According to r²SCAN+U shifted to the HSE06 gap, KCeP4O12 (P21/c, no. 14) has a b-axis refractive index at 589 nm of 1.55, a refractive index along the a axis at 589 nm of 1.56 and an index of refraction at 589 nm for light polarized perpendicular to the ab-plane of 1.58.